DFT results

## NiDy2Si6 (Cmce, no. 64)
r2SCAN results
unit cell volume (Z = 8): 1241 Å³

## Zn2AuGaTe4 (I-42m)
r²SCAN+rVV10 results
unit cell volume: 460.3 Å³
number of atoms in the cell: 16

## W2TaNbSi2 (Fmm2, no. 42)
r2SCAN results
unit cell volume: 365.1 Å³
number of formula units Z: 4
volume per atom: 15.21 Å³

## HgMg4SeTe4 (Imm2, no. 44)
optPBE-vdW results
conventional cell volume: 672.3 Å³
number of formula units Z: 2

## Sc3As2S (C2/c, no. 15)
PET-OMat-S (machine-learned potential) results
unit cell volume (Z = 4): 473.8 Å³
volume per atom: 19.74 Å³

## PaSc3Cd4 (Im-3m)
r2SCAN results
volume of the conventional unit cell (16 atoms): 375.8 Å³

## γ-TiAl (P4/mmm)
r2SCAN results
cell volume (Z = 1): 32.11 Å³
volume per atom: 16.06 Å³

## Pd2SeS3 (Pc)
r²SCAN+rVV10 results
conventional cell volume: 238.2 Å³
number of formula units Z: 2

## Cd2ZnMgO4 (Cmc2_1, no. 36)
CHGNet 0.3.0 (machine-learned potential) results
unit-cell volume: 464.5 Å³
number of formula units Z: 4

## NbTaN (Cm, no. 8)
MACE-MPA-0 (machine-learned potential) results
unit cell volume (18 atoms): 246.4 Å³

## LiNa3Fr4Te4 (I-42m, no. 121)
HSE06 results
unit cell volume: 974.6 Å³
number of formula units Z: 2

## SnWMoTiS8 (P-1, no. 2)
PBE results
volume of the unit cell (12 atoms): 252.3 Å³
volume per atom: 21.03 Å³

## Ga2GeO5 (C2/m, no. 12)
HSEsol results
unit-cell volume: 362.9 Å³
number of atoms in the cell: 32
volume per atom: 11.34 Å³

## CoAuAl2 (Fm-3m)
EAM (force field) results
unit cell volume: 247.8 Å³
number of atoms in the cell: 16

## Ni7Rh (Fm-3m, no. 225)
PBEsol results
conventional cell volume (Z = 4): 348.7 Å³

## rock-salt tin telluride
MACE-MPA-0 (machine-learned potential) results
unit cell volume (8 atoms): 261.8 Å³

## Zn2HgMgTe4 (Ama2, no. 40)
PBEsol results
conventional cell volume (32 atoms): 987.5 Å³

## CaCl2 (P42/mnm)
PBE results
cell volume V: 176.8 Å³
number of formula units Z: 2

## Zn5Ag (Cmmm, no. 65)
r2SCAN results
unit cell volume (12 atoms): 175.4 Å³

## Ni6NbSi (P-6m2, no. 187)
PBEsol results
unit cell volume (Z = 1): 89.36 Å³

## Cd2Rb2H4ClF (I4/mmm, no. 139)
rVV10 results
conventional cell volume (20 atoms): 363.2 Å³
volume per atom: 18.16 Å³

## Cu2SiSe4 (I-42m, no. 121)
PET-OMat-S (machine-learned potential) results
volume of the conventional unit cell (14 atoms): 318.2 Å³

## LiC2N3 (Cmcm, no. 63)
rVV10 results
unit-cell volume (24 atoms): 268.7 Å³

## Zn4Ag2PdYb2 (P1, no. 1)
r2SCAN results
unit cell volume: 160.1 Å³
number of formula units Z: 1

## Pd3PtP2Te6 (P-3m1)
r²SCAN+D3(BJ)-ATM results
unit cell volume (12 atoms): 274.4 Å³
volume per atom: 22.86 Å³

## Bi2Sb2Te3 (R-3m, no. 166)
rev-vdW-DF2 results
unit cell volume (hexagonal axes, 21 atoms): 708.3 Å³

## Zr3SiO8 (I-42m, no. 121)
r2SCAN results
volume of the unit cell: 257.8 Å³
number of atoms in the cell: 24
volume per atom: 10.74 Å³

## Pt2PdSc2 (Ama2, no. 40)
r2SCAN results
volume of the unit cell: 341.0 Å³
number of formula units Z: 4

## tetragonal silver gallium sulfide
r2SCAN results
unit cell volume: 344.0 Å³
number of atoms in the cell: 16

## Cu3Ag2 (P4/mmm, no. 123)
PBEsol results
conventional cell volume: 134.9 Å³
number of formula units Z: 2

## Zn3Pd2 (P-3m1, no. 164)
PET-OMat-S (machine-learned potential) results
volume of the conventional unit cell (5 atoms): 82.64 Å³
volume per atom: 16.53 Å³

## CoGaAl (P42/mmc)
r2SCAN results
cell volume: 87.11 Å³
number of atoms in the cell: 6